Simulation summary

According to HSE06 hybrid DFT, CaFe2O4-type MgAl<sub>2</sub>O<sub>4</sub> has a lattice thermal conductivity in its best direction at 300 K by the Boltzmann equation in HSE06 of 15.50 W/(m K). At the r2SCAN+rVV10 level, a NaCl(110)/Ga<sub>2</sub>AsP(112) [zincblende (110)] stack, fit 3 shows a work of separation of 0.700 J/m², a shortest distance across of 2.54 Å and an interface dipole of -1.53 eV. At the r2SCAN+rVV10 level, Cs2ThBr4F2 (C2/m) shows a volume of 33.3 Å³/atom. At the HSE06 hybrid DFT level, LaPt3Ge (P4mm) shows a volume of 19.3 Å³/atom. At the r2SCAN meta-GGA level, Pt<sub>7</sub>Zn (Fm-3m) shows a permittivity at 633 nm (ε1) of -21 and a permittivity at 633 nm (ε2) of 16. At the r2SCAN with spin–orbit coupling level, AuInSe<sub>2</sub> (I-42m) shows a undoped carriers of each sign (900 K) of 2.9e+15 per cm³. At the CHGNet 0.3.0 (machine-learned potential) level, rock-salt NaH shows a shear modulus (Hill average) of 11.42 GPa, a Young's modulus (Hill average) of 30.68 GPa, an elastic constant C11 of 50.01 GPa, an elastic constant C12 of 23.95 GPa, an elastic constant C44 of 10.46 GPa and a Poisson's ratio (Hill average) of 0.343. At the r2SCAN meta-GGA level, CrIr<sub>3</sub> (Pm-3m) (-1.5% biaxial strain parallel to (110)) shows a net magnetic moment of 0.34 μB/atom. According to r2SCAN+rVV10, a B<sub>6</sub>O(0001)/InNbO<sub>4</sub>(010) stack has a work of separation of 3.33 J/m², a shortest distance across of 1.41 Å and an interface dipole of 1.15 eV. At the PET-OMat-S (machine-learned potential) level, NiAs-type PtSn (P6<sub>3</sub>/mmc) (+1.5% (0001) biaxial strain, out-of-plane dimension fixed) shows an energy relative to the unstrained cell of 7.700 meV/atom and a mean in-plane stress, positive in tension of 3.643 GPa. According to r2SCAN+rVV10, TeSe (I4/m) has a field gradient Vzz (Te) of -55.8 ×10²¹ V/m², a field gradient's asymmetry (Te) of 0.68, a field gradient Vzz (Se) of -25.0 ×10²¹ V/m² and a field gradient's asymmetry (Se) of 0.21. At the r2SCAN meta-GGA level, ordered Hg0.4Zn0.6Se0.1S0.1Te0.8 (Cm, no. 8) shows a density of 6.506 g/cm³, a mean distance to the nearest neighbour of 2.606 Å, a lattice constant a of 35.81 Å, a lattice constant b of 4.385 Å, a lattice constant c of 7.582 Å and a β of the conventional cell of 94.12 °. At the DFT-LDA level, Mg3Lu4Al (P4/mmm) (+1.2% biaxial strain in the (001) plane) shows a density of states within about 0.2 eV of the Fermi level of 0.885 states/eV per atom. At the HSE06 hybrid DFT level, Zr2RuZn (P4/mmm) (on the lattice of Ti2RuZn) shows a density of states within about 0.2 eV of the Fermi level of 0.276 states/eV per atom and a mean Fermi velocity of 4.844 10⁵ m/s. At the r2SCAN meta-GGA level, BaPtWO6 (P312) shows an energy above hull of 109 meV/atom, a cohesive energy of 5.65 eV/atom, a density of 7.34 g/cm³ and a formation energy with spin-orbit coupling of -2.023 eV/atom. According to r2SCAN+U, Fe<sub>2</sub>P<sub>2</sub>O<sub>7</sub> (P-1) has a Curie Weiss temperature of 0.36 K.